Formula	Space group	Method	Result
LaCu2Ga2	I4/mmm	r²SCAN	unit cell volume 184.0 Å³; number of formula units Z 2; volume per atom 18.40 Å³
Al6 Nb1 Zr1	#38	PET-MAD-S 1.6 (machine-learned potential)	unit cell volume 787.2 Å³; number of formula units Z 6